DFT results

Formula	Symmetry	Theory	Result
Li3AgGe2O6	P21	SevenNet-0 (machine-learned potential)	volume of the unit cell 297.8 Å³; number of atoms in the cell 24; volume per atom 12.41 Å³
chalcopyrite TlCuSe₂	-	r2SCAN+rVV10	volume of the unit cell 404.0 Å³; number of formula units Z 4
Ag₂WBr₆	R3̄	rev-vdW-DF2	volume of the unit cell (hexagonal axes) 728.1 Å³; number of formula units Z 3
Mg5Au2Zn	Pbam	r²SCAN	volume of the unit cell (16 atoms) 291.8 Å³
NpPt15Al4	P4/mmm	GGA-PBEsol	volume of the unit cell 301.4 Å³; number of atoms in the cell 20
Sr6Co(CN2)2N3	P21212	r²SCAN	volume of the unit cell (Z = 2) 555.5 Å³
Heusler TiRu2Ga	Fm-3m	PET-OMat-S (machine-learned potential)	volume of the unit cell (16 atoms) 227.6 Å³
W₆MoReSi₁₆	Pmma	r²SCAN	volume of the unit cell 640.8 Å³; number of atoms in the cell 48; volume per atom 13.35 Å³
Y₃InS₃Se₃	R3m	PET-OMAD-S+D3(BJ) (machine-learned potential)	volume of the unit cell (hexagonal axes) 720.2 Å³; number of formula units Z 3
SiSn	Fm3̄m	GFN1-xTB (tight binding)	volume of the unit cell 157.1 Å³; number of atoms in the cell 8
Mg₃Au	Pm3̄m	r²SCAN	volume of the unit cell (16 atoms) 311.7 Å³
Be₄₉C₁₇N₁₀	F4̄3m	r²SCAN	volume of the unit cell 2049 Å³; number of atoms in the cell 304
C₁₀H₁₀O₄Te₂	P1̄	HSE06+D3	volume of the unit cell 300.5 Å³; number of atoms in the cell 26
InB₄NSb₄	R3m	HSE	volume of the unit cell (hexagonal axes, Z = 3) 527.1 Å³; volume per atom 17.57 Å³
ScAgSe₂	R3m	GGA-PBEsol	volume of the unit cell (hexagonal axes) 274.8 Å³; number of atoms in the cell 12
AlSBr	C2/m	HSE06+D3	volume of the unit cell 332.7 Å³; number of formula units Z 4